Computed values

LuGaTe3 (Cmc2_1, No. 36), lattice parameters set to ScGaTe3 values by PET-OMat-S+D3(BJ) (machine-learned potential) => lowest q = 0 optical phonon frequency ν_opt (minus sign if imaginary) 30.51 cm⁻¹
BaReN3 (Cmcm) by r²SCAN => electronic density of states near the Fermi level (within about 0.2 eV) 0.331 states/eV per atom
Rb8HBr3Cl4 (R-3m) by r2SCAN+rVV10 => density-of-states mass of conduction electrons 0.62 m₀, effective density of states at the conduction band edge at 300 K 1.2e+19 cm⁻³, energy distance from the lowest conduction band to the next 0.71 eV, mh* 31 m₀, hole density-of-states effective mass 17 m₀, effective density of states for holes at T = 300 K 1.8e+21 cm⁻³
C14H12N6O6Zn (P21/c) by r2SCAN+rVV10 => formation energy per atom -0.36 eV/atom
alpha-iron tetraphosphide, As_{P}, 4e (0.07, 0.72, 0.86), under optimal growth conditions for forming this defect by r2SCAN with HSE06 band edges => formation energy for EF in the middle of the band gap 0.20 eV
Ti2TeS6 (C2/m) by r2SCAN+rVV10 => effective mass of electrons in the layer plane 0.64 m₀, density-of-states mass of conduction electrons 1.7 m₀, effective density of states at the conduction band edge at 300 K 5.5e+19 cm⁻³, energy distance from the lowest conduction band to the next 0.25 eV, mh* 0.67 m₀, mh* (∥ layers) 0.51 m₀
Rb2AgAs3Se6 (P2_1/c), praseodymium-for-silver substitution, in the growth that favours it most by r2SCAN+rVV10 with HSE06 band edges (remark: further charges may be stable) => formation energy for EF in the middle of the band gap 1.87 eV
InGa3P3Sb (R3m, No. 160), (0001)-plane biaxial strain: +0.5% by r2SCANh => calculated bandgap 0.47 eV
LaRh3Al2 (P6/mmm) by r²SCAN => formation energy per atom -0.95 eV/atom
BiMgVO5 (P21/c), Mg vacancy by r2SCAN with HSE06 band edges (remark: further charges may be stable) => ε(3+/2+) − Ev 0.59 eV, Ec − ε(3+/2+) 3.81 eV, ε(1−/2−) − Ev 1.42 eV, Ec − ε(1−/2−) 2.98 eV
Be2Zn3SSe4 (R3m, No. 160) by GGA-PBEsol => atomic volume 19.6 Å³ per atom
B2 PdAl (Pm-3m) by r²SCAN => ρ_calc 7.80 g/cm³, cohesive energy 4.74 eV/atom, electronic DOS g(EF) 0.297 per eV per atom; vs lab value: density 7.812 g/cm³ (cubic, phase stable above 1128 K, X-ray)